Computed values

Ca₂RhIrN₂ (Pmmm) by r2SCAN → reflectivity (450 nm) 47 %, reflectivity (550 nm) 44 %, reflectivity (633 nm) 50 %, reflectivity (650 nm) 53 %
protactinium pentachloride (C2/c), conduction-band electrons by r2SCAN+SOC (remark: The electrons are so heavy that they may hop rather than move in bands, which the calculation assumes) → S (300 K, doping 1e+18 cm⁻³) -779 uV/K, S (300 K, doping 1e+19 cm⁻³) -580 uV/K, S (300 K, doping 1e+20 cm⁻³) -381 uV/K, S (300 K, doping 1e+21 cm⁻³) -173 uV/K
BaSc₂Si₃O₁₀ (P2₁/m) by r2SCAN → ⟨q_Bader⟩(Ba) 1.66 e, ⟨q_Bader⟩(Sc) 2.17 e, ⟨q_Bader⟩(Si) 3.32 e, ⟨q_Bader⟩(O) -1.60 e
LaYRh (P2₁/c) by r2SCAN → unscreened plasma frequency 2.27 eV, Fermi-surface rms average of vF 2.90 ×10⁵ m/s, product of resistivity and mean free path 29.3 ×10⁻¹⁶ Ω m², smallest principal plasma frequency 1.99 eV, maximum plasma frequency 2.52 eV, electrical resistivity times electron mean free path (ρ·λ) for transport along the best axis 24.6 ×10⁻¹⁶ Ω m²